MgAg2SnTe4 in Fmm2 / r²SCAN / unit-cell volume 1075 Å³ / number of formula units Z 4
Ge2K2O7Zr in C2/c, monoclinic / r²SCAN / unit-cell volume 695.0 Å³ / number of atoms in the cell 48 / volume per atom 14.48 Å³
C6CaLa3 in R3c, rhombohedral / r²SCAN / unit-cell volume (hexagonal axes) 1022 Å³ / number of atoms in the cell 60
Ge2NiZn in P-3m1, trigonal / PET-OMat-S (machine-learned potential) / unit-cell volume (4 atoms) 65.04 Å³
4H-tin diselenide / optB88-vdW / unit-cell volume 160.4 Å³ / number of formula units Z 2
InPd3Se2Sn in R-3m, rhombohedral / LDA / unit-cell volume (hexagonal axes, 21 atoms) 392.9 Å³ / volume per atom 18.71 Å³
C2H4FNS in P-1, triclinic / rev-vdW-DF2 (remark: doubtful: two programs disagree under rev-vdW-DF2) / unit-cell volume (18 atoms) 199.6 Å³
PbB2GeO6 in R-3 / r2SCAN+rVV10 / unit-cell volume (hexagonal axes, 30 atoms) 327.6 Å³
NbSe2 in R3m / rev-vdW-DF2 / unit-cell volume (hexagonal axes, Z = 6) 387.3 Å³ / volume per atom 21.52 Å³
ScAlO3 (scandium aluminate) in R32, rhombohedral / GGA-PBEsol / unit-cell volume (hexagonal axes) 299.7 Å³ / number of formula units Z 6
AlIn2N2Sb in P3m1, trigonal / GGA-PBEsol / unit-cell volume (12 atoms) 223.4 Å³
Ge2YZn in I4/mmm, tetragonal / r²SCAN / unit-cell volume (16 atoms) 311.2 Å³ / volume per atom 19.45 Å³